Q: What does r2SCAN+rVV10 give for UO2(NO3)2·6H2O (Cmc21)?
A: The mean N Bader volume is 5.3 Å3, the mean H Bader volume is 1.7 Å3, the mean U Bader volume is 14.6 Å3 and the mean O Bader volume is 16.4 Å3.

Q: What does r²SCAN give for Ba2AgIn4Ga3 (P-4m2)?
A: The mean Ba Bader volume is 28.3 Å3, the mean Ag Bader volume is 25.3 Å3, the mean In Bader volume is 27.0 Å3 and the mean Ga Bader volume is 24.6 Å3.

Q: What does r²SCAN give for GdOs2CP (Cmcm)?
A: The mean Gd Bader volume is 15.4 Å3, the mean Os Bader volume is 16.8 Å3, the mean C Bader volume is 11.4 Å3 and the mean P Bader volume is 14.2 Å3.

Q: What does r²SCAN give for YInGe (Cmcm)?
A: The mean Y Bader volume is 16.9 Å3, the mean In Bader volume is 24.3 Å3 and the mean Ge Bader volume is 27.8 Å3.

Task: estimate the r2SCAN+rVV10 result for chalcopyrite cadmium tin arsenide (I-42d).
Answer: mean Cd Bader volume 23.4 Å3, mean Sn Bader volume 25.1 Å3 and mean As Bader volume 31.6 Å3

Q: What does r²SCAN give for CuPd2S4 (Cmmm)?
A: The mean Cu Bader volume is 13.6 Å3, the mean Pd Bader volume is 14.2 Å3 and the mean S Bader volume is 20.3 Å3.

Task: estimate the r²SCAN result for Er3Pd8Sb4 (Fm-3m).
Answer: mean Er Bader volume 15.4 Å3, mean Pd Bader volume 18.6 Å3 and mean Sb Bader volume 22.0 Å3

Q: What does r²SCAN give for EuSn3 (Pm-3m)?
A: The mean Eu Bader volume is 20.1 Å3 and the mean Sn Bader volume is 29.2 Å3.

Task: estimate the r²SCAN result for La2MgPd3Si4 (P-4m2).
Answer: mean La Bader volume 21.4 Å3, mean Mg Bader volume 6.0 Å3, mean Pd Bader volume 21.6 Å3 and mean Si Bader volume 19.1 Å3

Q: What does r2SCAN+rVV10 give for C15H17ClO (P21)?
A: The mean C Bader volume is 9.5 Å3, the mean H Bader volume is 6.6 Å3, the mean O Bader volume is 18.5 Å3 and the mean Cl Bader volume is 29.7 Å3.

Task: estimate the r2SCAN+rVV10 result for ammoniated mercury (Hg(NH2)Cl) (Pmma).
Answer: mean Hg Bader volume 22.9 Å3, mean N Bader volume 14.3 Å3, mean H Bader volume 3.2 Å3 and mean Cl Bader volume 31.0 Å3

Q: What does r²SCAN give for Ti2Ni3Pt4 (C2/m)?
A: The mean Ti Bader volume is 8.8 Å3, the mean Ni Bader volume is 11.4 Å3 and the mean Pt Bader volume is 17.8 Å3.

Task: estimate the r2SCAN+U result for Ca3Ni2Si4O14 (C2/c).
Answer: mean Ca Bader volume 12.2 Å3, mean Ni Bader volume 7.6 Å3, mean Si Bader volume 2.8 Å3 and mean O Bader volume 14.3 Å3

Q: What does r²SCAN give for Y6GeAs2S3 (C2/m)?
A: The mean Y Bader volume is 15.6 Å3, the mean Ge Bader volume is 33.0 Å3, the mean As Bader volume is 32.4 Å3 and the mean S Bader volume is 28.9 Å3.

Task: estimate the r²SCAN result for Bi(TeO3)F (P21/m).
Answer: mean Bi Bader volume 19.1 Å3, mean Te Bader volume 24.1 Å3, mean O Bader volume 17.1 Å3 and mean F Bader volume 17.2 Å3

Task: estimate the r²SCAN result for ZrRu4Si2 (Pnma).
Answer: mean Zr Bader volume 12.4 Å3, mean Ru Bader volume 16.9 Å3 and mean Si Bader volume 10.2 Å3

Q: What does r2SCAN+rVV10 give for KMgIrCl6 (P-31c)?
A: The mean K Bader volume is 21.7 Å3, the mean Mg Bader volume is 5.5 Å3, the mean Ir Bader volume is 14.8 Å3 and the mean Cl Bader volume is 30.3 Å3.

Task: estimate the r2SCAN+rVV10 result for La4AsNSe2 (P2/m).
Answer: mean La Bader volume 22.6 Å3, mean As Bader volume 31.8 Å3, mean N Bader volume 19.7 Å3 and mean Se Bader volume 32.8 Å3

Task: estimate the r2SCAN+rVV10 result for Ag2Sc2NpSe6 (C2/m).
Answer: mean Ag Bader volume 19.6 Å3, mean Sc Bader volume 10.8 Å3, mean Np Bader volume 19.7 Å3 and mean Se Bader volume 31.2 Å3

Task: estimate the r2SCAN+rVV10 result for AgScCl4 (C2/m).
Answer: mean Ag Bader volume 20.5 Å3, mean Sc Bader volume 9.7 Å3 and mean Cl Bader volume 28.8 Å3

Q: What does r²SCAN give for Ca6AgGa2 (P42/mnm)?
A: The mean Ca Bader volume is 18.2 Å3, the mean Ag Bader volume is 36.1 Å3 and the mean Ga Bader volume is 59.6 Å3.

Task: estimate the r²SCAN result for Ru5Ir (P-62m).
Answer: mean Ru Bader volume 13.3 Å3 and mean Ir Bader volume 15.3 Å3

Q: What does r²SCAN give for BaNi2Sn2 (C2/m)?
A: The mean Ba Bader volume is 27.3 Å3, the mean Ni Bader volume is 17.2 Å3 and the mean Sn Bader volume is 27.6 Å3.

Q: What does r²SCAN give for HgCrIO6 (P312)?
A: The mean Hg Bader volume is 18.1 Å3, the mean Cr Bader volume is 7.7 Å3, the mean I Bader volume is 8.8 Å3 and the mean O Bader volume is 13.1 Å3.

Q: What does r²SCAN give for Sc2Pd6Pt (Fmmm)?
A: The mean Sc Bader volume is 9.8 Å3, the mean Pd Bader volume is 17.3 Å3 and the mean Pt Bader volume is 19.1 Å3.

Q: What does r2SCAN+rVV10 give for Cs3Zn(NO3)I4 (Pnma)?
A: The mean Cs Bader volume is 38.2 Å3, the mean Zn Bader volume is 15.0 Å3, the mean N Bader volume is 6.2 Å3, the mean I Bader volume is 53.3 Å3 and the mean O Bader volume is 17.3 Å3.

Q: What does r²SCAN give for YIr4Ga6 (P-6m2)?
A: The mean Y Bader volume is 15.3 Å3, the mean Ir Bader volume is 21.9 Å3 and the mean Ga Bader volume is 12.8 Å3.

Task: estimate the r²SCAN result for Hf4ZnGa11 (P4mm).
Answer: mean Hf Bader volume 14.8 Å3, mean Zn Bader volume 15.2 Å3 and mean Ga Bader volume 17.4 Å3

Task: estimate the r²SCAN result for Sc4CoGe8 (Pmm2).
Answer: mean Sc Bader volume 11.4 Å3, mean Co Bader volume 13.9 Å3 and mean Ge Bader volume 21.4 Å3

Task: estimate the r²SCAN result for FeCo3 (P4/nmm).
Answer: mean Fe Bader volume 10.7 Å3 and mean Co Bader volume 11.3 Å3

Q: What does r²SCAN give for Y3Mg3Ir2Al (P-62m)?
A: The mean Y Bader volume is 16.6 Å3, the mean Mg Bader volume is 7.2 Å3, the mean Ir Bader volume is 39.2 Å3 and the mean Al Bader volume is 42.9 Å3.

Task: estimate the r²SCAN result for RhPt12Sb3 (P4/mmm).
Answer: mean Rh Bader volume 13.9 Å3, mean Pt Bader volume 16.8 Å3 and mean Sb Bader volume 15.2 Å3